First-principles data

| Formula | Symmetry | Method | Result |
|---|---|---|---|
| SnLa3C2 | I4/mmm | AM05 | cell volume V 290.5 Å³; number of formula units Z 2 |
| Zn2K3RbSe4 | Cm | DFT-r2SCAN | cell volume V 603.9 Å³; number of formula units Z 2 |
| ZnPt2Cr | I4/mmm | DFT-r2SCAN | cell volume V (8 atoms) 114.6 Å³ |
| NiFeB2 | Pmc21 | PET-OMat-S (machine-learned potential) | cell volume V (Z = 2) 63.37 Å³ |